Crystal, Space group, Functional, Remark, "Seebeck coefficient S (undoped, DOS scattering, 600 K) [μV/K]", "Seebeck coefficient S (undoped, DOS scattering, 900 K) [μV/K]"
SrZn2As2, P-3m1, r2SCAN+SOC, "The undoped crystal's own electrons and holes change the coefficient by 10 μV/K or more up to 10¹⁹ per cm³ at 900 K, and the second set's often at heavier doping and lower temperature too. Those values hang on the gap, and on giving electrons and holes the same relaxation time. r2SCAN usually makes a gap too narrow. HSE06 gives these bands a gap of 1.05 eV", -266, -255